Computed values

Q: What does PBEsol give for Hf2ZrTiSe8 (No. 82)?
A: The cell volume (24 atoms) is 549.0 Å³.